C2CrFrO6 [R-3]
functional: r2SCAN+U
unsigned on-site spin magnetic moment (Cr, w/ SOC): 2.47 Bohr magnetons
total spin moment M_spin with spin–orbit coupling (SOC): 3.00 μB per formula unit

Cl5CuPt [C2/c]
functional: r2SCAN+rVV10
unsigned on-site spin magnetic moment (Cu, w/ SOC): 0.23 Bohr magnetons
total spin moment M_spin with spin–orbit coupling (SOC): 0.39 μB per formula unit

BMn2W [Cmcm]
functional: DFT-r2SCAN
unsigned on-site spin magnetic moment (Mn, w/ SOC): 1.85 Bohr magnetons

fluorite neptunium dioxide
functional: DFT-r2SCAN
unsigned on-site spin magnetic moment (Np, w/ SOC): 2.56 Bohr magnetons
total spin moment M_spin with spin–orbit coupling (SOC): 2.87 μB per formula unit

Ba3IrPt [R-3m]
functional: r2SCAN+rVV10
unsigned on-site spin magnetic moment (Ir, w/ SOC): 0.48 Bohr magnetons
total spin moment M_spin with spin–orbit coupling (SOC): 0.62 μB per formula unit

Sr10Cu5W2Mo3O30 [P-1]
functional: DFT-r2SCAN
unsigned on-site spin magnetic moment (Cu, w/ SOC): 0.67 Bohr magnetons

sillenite-type Bi12CrO20
functional: r2SCAN+U
unsigned on-site spin magnetic moment (Cr, w/ SOC): 1.50 Bohr magnetons
total spin moment M_spin with spin–orbit coupling (SOC): 1.99 μB per formula unit

BiO6TiW [C2]
functional: r2SCAN+U
unsigned on-site spin magnetic moment (W, w/ SOC): 0.40 Bohr magnetons
total spin moment M_spin with spin–orbit coupling (SOC): 0.94 μB per formula unit

VPd6Hg [P4/mmm]
functional: DFT-r2SCAN
unsigned on-site spin magnetic moment (V, w/ SOC): 1.29 Bohr magnetons

AgCl6LiPu [P-31c]
functional: r2SCAN+U
unsigned on-site spin magnetic moment (Pu, w/ SOC): 3.71 Bohr magnetons
total spin moment M_spin with spin–orbit coupling (SOC): 3.86 μB per formula unit